crystal, space group, case, method, remark, result
trigonal BiRhSbO₆, "P-31c, No. 163", -, r²SCAN, -, C11 252 GPa; C12 118 GPa; C13 82.1 GPa; C33 132 GPa; C44 72.5 GPa; C15 20.3 GPa
KSiSe3, P-1, -, r²SCAN+rVV10, -, ΔE_f -0.82 eV/atom
monoclinic Ca₃PtGa₃, "C2/m, No. 12", -, r²SCAN, -, density of states at the Fermi level 0.62 per eV per atom
tetragonal PtAlTaO₆, "P4₂nm, No. 102", -, r²SCAN, -, highest longitudinal-optic (LO) polar mode frequency 830 1/cm
tetragonal MgGa₂Te₄, "I-4, No. 82", holes, r²SCAN + spin-orbit coupling, -, absolute Seebeck coefficient S(T = 600 K) at doping level N = 1e+18 cm⁻³ 607 μV K⁻¹; absolute Seebeck coefficient S(T = 600 K) at doping level N = 1e+19 cm⁻³ 410 μV K⁻¹; absolute Seebeck coefficient S(T = 600 K) at doping level N = 1e+20 cm⁻³ 220 μV K⁻¹; absolute Seebeck coefficient S(T = 600 K) at doping level N = 1e+21 cm⁻³ 79 μV K⁻¹
monoclinic Ba₂N₂Br, "C2/c, No. 15", -, PET-MAD-S 1.6 (machine-learned potential), -, lowest optical-branch frequency at the BZ center (negative for an imaginary mode) 64.78 1/cm
tetragonal YScV₂O₈, "I-4m2, No. 119", -, mBJ, -, electron band mass 1.50 m_e
A-type Pm₂O₃, -, "neutral Pm vacancy, 30-atom supercell, Pm-rich conditions", GGA-PBEsol, -, defect formation energy 12.91 eV
triclinic Cd₃Hg₂STe₄ (010), "P1, No. 1", 6.7 Å thick film, SevenNet-l3i5+D3(BJ) (machine-learned potential), -, E_surf 0.34 J m-2
orthorhombic SiO₂, "Cmc2₁, No. 36", electrons, HSE06 + spin-orbit coupling, -, absolute Seebeck coefficient S(T = 600 K) at doping level N = 1e+18 cm⁻³ -515 μV K⁻¹; absolute Seebeck coefficient S(T = 600 K) at doping level N = 1e+19 cm⁻³ -319 μV K⁻¹; absolute Seebeck coefficient S(T = 600 K) at doping level N = 1e+20 cm⁻³ -138 μV K⁻¹
monoclinic Rb₂TeO₄, "C2/m, No. 12", -, r²SCAN, -, O 2p orbital occupancy per atom 5.0; barycentre of the filled part of the O 2p band referenced to the valence band edge E_v -1.26 eV
ZnScF5, C2/c, -, r²SCAN, -, mean Bader effective charge Q_B of Zn 1.55 e; mean Bader effective charge Q_B of Sc 2.27 e; mean Bader effective charge Q_B of F -0.76 e
TlLa2Cl7, C2/m, -, r²SCAN+rVV10, -, mean atomic volume 33.5 Å³/atom
monoclinic Sc₆P₃SeS₂, "C2/m, No. 12", -, r²SCAN, -, mean Bader effective charge Q_B of Sc 1.68 e; mean Bader effective charge Q_B of P -1.88 e; mean Bader effective charge Q_B of Se -1.41 e; mean Bader effective charge Q_B of S -1.50 e
orthorhombic NiInGa₂, "Cmcm, No. 63", -, r²SCAN, -, Im ε_inter at ħω = 0.5 eV 51; Im ε_inter at ħω = 0.75 eV 49; Im ε_inter at ħω = 1 eV 58; Im ε_inter at ħω = 1.25 eV 50; Im ε_inter at ħω = 1.5 eV 44; Im ε_inter at ħω = 2 eV 34
hexagonal LiClF₂, "P6₃/mmc, No. 194", -, GGA-PBEsol, doubtful: the cell is unstable against strain in DFT, elastic modulus C11 52.83 GPa; elastic modulus C12 21.09 GPa; elastic modulus C13 25.74 GPa; elastic modulus C33 152.4 GPa; elastic modulus C44 -9.89 GPa